1L-MoSSe/1L-WSSe by r²SCAN+rVV10 → binding energy 17.78 meV/Å², spacing 3.569 Å, interface dipole 0.024 eV
SrFI on GeS by r²SCAN+rVV10 → binding energy 12.2 meV/Å², spacing 3.52 Å, interface dipole -0.138 eV